InZrSc5Sn [Amm2] was studied in MACE-MPA-0 (machine-learned potential), where its enthalpy of formation equals -0.37 eV/atom.

Rb3La3CeS8 [R-3m] was studied in r²SCAN+rVV10, where its enthalpy of formation equals -2.14 eV/atom.

Within DFT-PBEsol, MgHgZnTe3 [Imm2] is found to have an enthalpy of formation of -0.45 eV/atom.

W2As3 [C2/m] was studied in PET-OMAD-S (machine-learned potential), where its enthalpy of formation equals -0.10 eV/atom.

ordered AgAlS1.5Te0.5 [C2] was studied in hybrid DFT (HSE06), where its enthalpy of formation equals -0.77 eV/atom.

Within r²SCAN+U, Cr2Sr2O7 [P-1] is found to have an enthalpy of formation of -2.49 eV/atom.

NbTiSc2Ge2 [P-4m2] was studied in revTPSS (remark: doubtful: it includes the strain energy of another functional's geometry), where its enthalpy of formation equals -0.79 eV/atom.

FeZrGe2 [P4/nmm] was studied in DFT (r2SCAN), where its enthalpy of formation equals -0.49 eV/atom.

Within BEEF-vdW, Cu2GeSSe2 [Cmc21] is found to have an enthalpy of formation of -0.26 eV/atom.

Within PBE0, CsTmCdTe3 [Cmcm] is found to have an enthalpy of formation of -1.28 eV/atom.

Within MACE-MPA-0 (machine-learned potential), FePbGe [P4/mbm] is found to have an enthalpy of formation of 0.26 eV/atom.

Within r²SCAN+rVV10, ordered Cd0.8Zn0.2Te [I-4] is found to have an enthalpy of formation of -0.52 eV/atom.